DFT results

r2SCAN+rVV10 run on CoYbCsS3 (Cmcm), at 300 kelvin finished: median group velocity v_g of the heat carriers in the most thermally resistive direction = 1.3 km s⁻¹, median lifetime of heat-carrying phonons along the direction of lowest thermal conductivity = 21 ps
r2SCAN+rVV10 run on Mn3PSe8 (R-3m), at 300 K finished: median group velocity v_g of the heat carriers in the most thermally resistive direction = 1.3 km s⁻¹, median lifetime of heat-carrying phonons along the direction of lowest thermal conductivity = 66 ps